Calculations on ordered W0.5Mo0.5Co3 [#25] with r²SCAN yield a unit-cell volume (8 atoms) of 93.04 Å³ and a volume per atom of 11.63 Å³.
With HSE06, we obtain for CaHfO3 (calcium hafnium oxide) [#161] a unit-cell volume (hexagonal axes) of 391.2 Å³, a number of atoms in the cell of 30 and a volume per atom of 13.04 Å³.
With PBEsol, we obtain for Cd4FeOTe3Se [P1] a volume of the conventional unit cell (Z = 1) of 270.4 Å³.
Calculations on monoclinic sodium azide with LDA yield a cell volume V (8 atoms) of 102.6 Å³.